Simulation summary

* PdNiGe2 (P2_1/m, no. 11), -3.6% axial strain in the [001] direction: GGA-PBEsol calculated bandgap 0.0 eV
* ScTi2Fe3 (P4/mmm, no. 123): r²SCAN rigidity modulus 35.7 GPa, Young modulus 94.5 GPa, ν 0.32, crystal density 5.80 g/cm^3, bulk modulus under hydrostatic loading 89.2 GPa, universal elastic anisotropy index 0.13
* Cs2MnF5 (P4/mmm, no. 123): HSE ε_inf 2.09, optical refractive index 1.45, double refraction 0.012, below-bandgap Fresnel reflectance 0.033, clamped-ion polarisability 11.1 Å³ per formula unit
* Mg2AgSb (Fm-3m, no. 225): HSEsol calculated bandgap 0.0 eV
* Ti3Ru2 (P4/mmm, no. 123): r²SCAN shortest Ti–Ru distance 2.64 Å, nearest-neighbour spacing d(Ti–Ti) 2.84 Å
* CuV2O4 (Fd-3m, no. 227): r²SCAN+rVV10 (remark: not the ground state) DOS within ~0.4 eV of EF 0.591 states/eV per atom, spin polarization P close to the Fermi level 98.66 %, highest spin magnetic moment among all atomic sites 1.391 μB
* Sb3AsS6 (Pmc21): HSE06+D3(BJ) (remark: doubtful: it includes the strain energy of another functional's geometry) E_form -0.3 eV/atom
* TlCeMnS3 (Pnma): r²SCAN mean atoms-in-molecules (AIM) basin volume for Tl 29.4 Å^3, mean atoms-in-molecules (AIM) basin volume for Ce 20.6 Å^3, mean atoms-in-molecules (AIM) basin volume for Mn 12.7 Å^3, mean atoms-in-molecules (AIM) basin volume for S 28.2 Å^3
* VMo2Si (P42/mmc): r²SCAN mean atoms-in-molecules (AIM) basin volume for V 10.7 Å^3, mean atoms-in-molecules (AIM) basin volume for Mo 15.0 Å^3, mean atoms-in-molecules (AIM) basin volume for Si 15.3 Å^3
* AlB2-type HfB2 (P6/mmm, no. 191), +2% axial strain in the [1-100] direction: rVV10 lowest optical phonon frequency at Γ (imaginary shown as negative) 420.3 1/cm
* CsCd2F6 (P-31m): r²SCAN calculated bandgap 0.0 eV
* In2SeS2 (I4_1md, no. 109): r²SCAN bandgap (r2SCAN, SOC not included) 2.16 eV
* Sr3Zn4Si4 (Immm, no. 71): r²SCAN rigidity modulus 47.4 GPa, Young modulus 113 GPa, ν 0.20, crystal density 4.48 g/cm^3, bulk modulus under hydrostatic loading 60.7 GPa, universal elastic anisotropy index 0.24
* B2 MnNi (Pm-3m): r²SCAN shortest Mn–Ni distance 2.53 Å
* P63mc GaN(10-10) on P-3m1 MgCl2(0001): r²SCAN+rVV10 with HSE06 band edges valence band discontinuity ΔEv (positive if higher in the film) 2.59 eV, conduction band discontinuity ΔEc (positive if higher in the film) -1.22 eV
* Ba4RhSbO8 (Cmmm, no. 65): r²SCAN Ba root mean square displacement (1D RMSD) at 0 K 0.035 Å, Rh root mean square displacement (1D RMSD) at 0 K 0.030 Å, Sb root mean square displacement (1D RMSD) at 0 K 0.028 Å, O root mean square displacement (1D RMSD) at 0 K 0.061 Å